Calculated properties

[PBEsol] Na2GeO3 in Cmc21: calculated band gap = 3.06 eV
[r2SCAN+rVV10] RhAuBi6 in R-3, No. 148: Fermi-level DOS projected onto Rh 4d orbitals (per eV per Rh atom) = 0.39, Fermi-level DOS projected onto Au 5d orbitals (per eV per Au atom) = 0.060, Fermi-level DOS projected onto Bi 6s orbitals (per eV per Bi atom) = 0.034, Fermi-level DOS projected onto Bi 6p orbitals (per eV per Bi atom) = 0.51
[r2SCAN] WMo5 in Cmmm, No. 65: absorptive part of the interband relative permittivity at 0.5 eV = 20, absorptive part of the interband relative permittivity at 0.75 eV = 21, absorptive part of the interband relative permittivity at 1 eV = 21, absorptive part of the interband relative permittivity at 1.25 eV = 18, absorptive part of the interband relative permittivity at 1.5 eV = 21, absorptive part of the interband relative permittivity at 2 eV = 31
[HSE06 + spin-orbit coupling] SnIrS in P21/c: σ/τ at zero doping and T = 600 K = 0.0054 ×10¹⁸ per Ω m s, σ/τ at zero doping and T = 900 K = 0.10 ×10¹⁸ per Ω m s
[r2SCAN+rVV10] (HfO2)0.782(Al2O3)0.117(TiO2)0.101 glass (remark: a learned potential made the glass): Born effective charge averaged over Al atoms = 3.00 e, Born effective charge averaged over Hf atoms = 4.95 e, Born effective charge averaged over O atoms = -2.39 e, Born effective charge averaged over Ti atoms = 4.64 e
[r2SCAN] HfNi7P2 in I4/mmm, No. 139: Fermi-level DOS projected onto Hf 5d orbitals (per eV per Hf atom) = 0.12, Fermi-level DOS projected onto Ni 3d orbitals (per eV per Ni atom) = 0.39, Fermi-level DOS projected onto P 3p orbitals (per eV per P atom) = 0.32
[HSE06] 4H-carborundum in P6_3mc, No. 186, fluorine in an interstitial position complexed with fluorine in an interstitial position (remark: the host may rearrange around F_i–F_i(+2)): total magnetization for charge state q = +2 = 0 μB
[HSE06] vanadyl difluoride (VOF2) in P1, No. 1: max. abs. magnetic moment per V atom (within atomic spheres) = 1.43 μB, max. abs. magnetic moment per O atom (within atomic spheres) = 0.17 μB
[r2SCAN] CsK2Ho(PO4)2 in P-3m1: vibrational Helmholtz energy A_vib at 50 K = 72 meV per atom, vibrational Helmholtz energy A_vib at 100 K = 69 meV per atom, vibrational Helmholtz energy A_vib at 200 K = 56 meV per atom, vibrational Helmholtz energy A_vib at 298 K = 34 meV per atom, vibrational Helmholtz energy A_vib at 600 K = -67 meV per atom, vibrational Helmholtz energy A_vib at 1000 K = -254 meV per atom
[r2SCAN] AlAsO4·H2O in P-1, No. 2: density ρ = 3.70 g/cm3, decomposition energy (negative if stable) = 5 meV per atom, cohesive energy = 4.60 eV/atom
[r2SCAN shifted to the HSE06 gap] HgCd4F10 in R-3m, No. 166: RI at 589 nm (polarization ⊥ c) = 1.64, refractive index nc at 589 nm = 1.65
[PBEsol] Sr2Zn3NiSi4N2 in C222: electronic density of states near the Fermi level (within about 0.4 eV) = 0.247 states/eV per atom, Voigt–Reuss–Hill shear modulus = 49.56 GPa, polycrystalline Young's modulus (Hill) = 127.5 GPa, highest Γ-point phonon frequency of the simulation cell = 976.5 cm^-1, mixing enthalpy with respect to I4/mmm SrNi2Si2N and I4/mmm SrZn2Si2N = -14 meV per atom, Poisson's ratio νH in the Hill approximation = 0.286
[r2SCAN + spin-orbit coupling] half-Heusler LuNiBi in F-43m, No. 216: valence-band ΔSO = 0.43 eV, spin-orbit-induced spin splitting in the valence band = 0.00 meV, conduction band spin-splitting energy = 22 meV, k-linear conduction-band spin-splitting coefficient = 0.40 eV Å
[r2SCAN+rVV10] K2LiLuAs2 in Ibam, No. 72: me* = 1.20 m₀
[r2SCAN+rVV10] C13H10ClNO in P2_1, No. 4: E_hull = 238 meV per atom, cohesive energy = 5.20 eV/atom, density ρ = 1.42 g/cm3
[r2SCAN+U] RaMnFe4O8 in P31c, No. 159: bulk modulus K = 139 GPa